cubic CrGaMn2 (Fm-3m) by SOGGA (remark: doubtful) → density of states N(E) averaged over approximately EF ± 0.2 eV 0.788 states/eV per atom, ⟨vF⟩ 2.206 10⁵ m/s, spin polarization ratio near the Fermi energy -75.22 %, G_VRH 100.6 GPa, Young's modulus (Voigt–Reuss–Hill average) 263.1 GPa, elastic constant C11 318.6 GPa
hexagonal YTa7O19 (yttrium heptatantalate) (P-6c2) by r2SCAN → vib. free energy (50 K) 70 meV atom⁻¹, vib. free energy (100 K) 68 meV atom⁻¹, vib. free energy (200 K) 59 meV atom⁻¹, vib. free energy (298 K) 42 meV atom⁻¹, vib. free energy (600 K) -44 meV atom⁻¹, vib. free energy (1000 K) -213 meV atom⁻¹
tetragonal CuGaMg2Se4 (I-42m) by HSE06 → computed Eg 2.21 eV
Ca3Ni2Si4 (C2/m) by r2SCAN → EFG Vzz (Ni) 0.77 ×10²¹ V/m², asymmetry parameter η of the Ni EFG tensor 0.14, magnitude of CQ(Ni) 3.02 MHz, highest nuclear quadrupole resonance frequency of nickel 1.51 MHz
TaF5 (Pnma) by r2SCAN+rVV10 shifted to the HSE06 gap → E_onset (direct absorption, α = 1/μm) 8.24 eV, computed absorption onset relative to the band gap 0.19 eV, E_onset (direct absorption, α = 10/μm) 8.71 eV, α_dir(589 nm) 0.00 per μm, ideal PCE at 0.5 μm absorber thickness (direct transitions only) 0.0 %
tetragonal AgPd9Zr2 (P4/mmm) by r2SCAN → partial DOS of Zr 4d states at EF per eV and Zr atom 0.25, partial DOS of Pd 4d states at EF per eV and Pd atom 0.31, partial DOS of Ag 4d states at EF per eV and Ag atom 0.093
BaY2Ag3 (P4/mmm) by PET-OMat-S (machine-learned potential) → G_VRH 19.27 GPa, Young's modulus (Voigt–Reuss–Hill average) 50.56 GPa, elastic constant C11 67.36 GPa, elastic constant C12 32.64 GPa, elastic constant C13 33.00 GPa, elastic constant C33 71.30 GPa
tetragonal MnNbZn6 (P4/mmm) by SevenNet-l3i5 (machine-learned potential) → elastic constant C44 48.45 GPa, Poisson's ratio from the Hill-averaged bulk and shear moduli 0.365, vL (polycrystal) 4.398 km/s, isotropic aggregate VS 2.028 km/s, θD^el 277.4 K